{"compound": "CaMg9Pd3", "space_group": "C2/m, no. 12", "method": "r²SCAN", "energy above hull [meV/atom]": 38, "cohesive energy [eV/atom]": 2.66, "states at Fermi level [per eV per atom]": 0.40, "unenhanced Sommerfeld coefficient [mJ/(mol K²)]": 12.2, "density [g/cm³]": 3.64}
{"compound": "Co2C (dicobalt carbide)", "space_group": "Pbcn, no. 60", "system": "using the Co2N cell parameters", "method": "PBEsol+DMFT", "electronic heat capacity coefficient γ [mJ/(mol K²)]": 11.004}
{"compound": "ScTiIrGa", "space_group": "P4mm, no. 99", "method": "r²SCAN", "energy above hull [meV/atom]": 80, "cohesive energy [eV/atom]": 5.43, "states at Fermi level [per eV per atom]": 0.73, "unenhanced Sommerfeld coefficient [mJ/(mol K²)]": 6.92, "density [g/cm³]": 8.88, "formation energy with spin-orbit coupling [eV/atom]": -0.757}
{"compound": "Nb3PdAu", "space_group": "I4mm", "method": "r²SCAN", "energy above hull [meV/atom]": 0.0, "cohesive energy [eV/atom]": 5.61, "states at Fermi level [per eV per atom]": 0.52, "unenhanced Sommerfeld coefficient [mJ/(mol K²)]": 6.10, "density [g/cm³]": 11.22, "formation energy with spin-orbit coupling [eV/atom]": -0.254}
{"compound": "MgScTiCSn", "space_group": "Pmmm, no. 47", "system": "uniaxial strain ε = +1.5% along [010]", "method": "PBEsol+DMFT", "electronic heat capacity coefficient γ [mJ/(mol K²)]": 9.125}
{"compound": "V5P4", "space_group": "I4/m, no. 87", "method": "r²SCAN", "energy above hull [meV/atom]": 99, "cohesive energy [eV/atom]": 4.93, "states at Fermi level [per eV per atom]": 0.50, "unenhanced Sommerfeld coefficient [mJ/(mol K²)]": 10.62, "density [g/cm³]": 4.95}
{"compound": "LaAgAu", "space_group": "Immm, no. 71", "method": "r²SCAN", "energy above hull [meV/atom]": 25, "cohesive energy [eV/atom]": 4.02, "states at Fermi level [per eV per atom]": 0.74, "unenhanced Sommerfeld coefficient [mJ/(mol K²)]": 5.25, "density [g/cm³]": 10.04, "formation energy with spin-orbit coupling [eV/atom]": -0.623}
{"compound": "CaMn2C2", "space_group": "Fddd, no. 70", "method": "PBEsol+DMFT", "electronic heat capacity coefficient γ [mJ/(mol K²)]": 25.120}
{"compound": "Ba5LaS6", "space_group": "C2/m, no. 12", "method": "r2SCAN+rVV10", "energy above hull [meV/atom]": 18, "cohesive energy [eV/atom]": 5.25, "states at Fermi level [per eV per atom]": 0.23, "unenhanced Sommerfeld coefficient [mJ/(mol K²)]": 6.5, "density [g/cm³]": 4.55}
{"compound": "LaNi", "space_group": "Cmcm", "method": "r²SCAN", "energy above hull [meV/atom]": 0.0, "cohesive energy [eV/atom]": 4.56, "states at Fermi level [per eV per atom]": 0.79, "unenhanced Sommerfeld coefficient [mJ/(mol K²)]": 3.74, "density [g/cm³]": 7.21, "observed": "Sommerfeld coefficient 5 mJ/(mol K²)"}
{"compound": "NbTiS2Se2", "space_group": "C2/m", "method": "PBEsol+DMFT", "remark": "doubtful: differences from other cells or methods may come from unequal k-meshes, smearings or other settings", "electronic heat capacity coefficient γ [mJ/(mol K²)]": 7.176}
{"compound": "Sr3Ga2O6", "space_group": "I4/mmm, no. 139", "method": "PBEsol", "lowest optical phonon at the zone centre (negative if imaginary) [cm⁻¹]": 84.53, "mean electronic relative permittivity": 4.203, "mean linear thermal expansion coefficient at 300 K [10⁻⁶/K]": 13.37, "mean Grüneisen parameter at 300 K": 1.900, "heat capacity at constant pressure at 300 K [J/(mol K)]": 236.1, "entropy at 298.15 K [J/(mol K)]": 266.0}